Simulation summary

[HSE06] Al7 In1 Mn3 Sr1 Te16 [P1, No. 1]: unit cell volume = 955.6 Å³, number of atoms in the cell = 28
[PBE] MgC2 [P42/mnm]: unit cell volume (6 atoms) = 77.70 Å³, volume per atom = 12.95 Å³
[SevenNet-0 (machine-learned potential)] BeHgGeSe4 [I-4]: unit cell volume = 352.4 Å³, number of atoms in the cell = 14
[TM] ruthenium carbide (RuC2) [Pmmn, No. 59] (remark: doubtful: it relaxed to a cell whose proportions differ from the given one's by over 8%): unit cell volume = 53.38 Å³, number of atoms in the cell = 6
[PET-OMAD-S (machine-learned potential)] TaTiN2 [Pmc21]: unit cell volume = 99.02 Å³, number of formula units Z = 2
[LAK] BaYTe2 [P4/mmm]: unit cell volume (4 atoms) = 150.8 Å³, volume per atom = 37.69 Å³
[r²SCAN] La-Pt-Al compound La2PtAl [Amm2, No. 38]: unit cell volume = 217.2 Å³, number of formula units Z = 2
[r²SCAN] YBe4Al8 [I4/mmm]: unit cell volume (26 atoms) = 377.8 Å³